Calculations on HfNi9Ga2 in P4/mmm with r²SCAN yield a field gradient Vzz (Hf) of 2.31 ×10²¹ V/m², a field gradient's asymmetry (Hf) of 0.00, a quadrupole coupling size (Hf) of 188 MHz, a highest NQR line (Hf) of 40.3 MHz and a field gradient Vzz (Ga) of 0.03 ×10²¹ V/m².

With r²SCAN, we obtain for UPtGa5 in P4/mmm (remark: not the ground state) a density of states within about 0.2 eV of the Fermi level of 0.840 states/eV per atom and a spin polarisation near the Fermi level of 66.63 %.